At the r²SCAN level, tetragonal ThBC (space group P4$_1$22) shows a ratio of absorption cross-section to particle volume for a small sphere suspended in water at wavelengths of 400 to 700 nm of 20 μm²/μm³ and a ratio of absorption cross-section to particle volume for a small sphere suspended in water at wavelengths of 700 to 1350 nm of 9.5 μm²/μm³. According to r²SCAN, π-Mg$_3$FeAl$_9$Si$_5$ has a ratio of absorption cross-section to particle volume for a small sphere suspended in water at wavelengths of 400 to 700 nm of 6.1 μm²/μm³ and a ratio of absorption cross-section to particle volume for a small sphere suspended in water at wavelengths of 700 to 1350 nm of 3.5 μm²/μm³.